Calculated properties

Within r2SCAN meta-GGA, La2Cu7Al3 (P2/m) is found to have a cell volume V (Z = 1) of 198.1 Å³.